First-principles data

| Crystal | Space group | Case | Functional | Remark | Result |
|---|---|---|---|---|---|
| rhombohedral Cr2Ti3 | R-3m | - | DFT-PBEsol | - | formation energy 0.00 eV per atom |
| tetragonal Pt2VTa5 | P-4m2 | without spin polarization | DFT (r2SCAN) | doubtful: it includes the strain energy of another functional's geometry | energy relative to the ferromagnetic start 90.64 meV per V atom |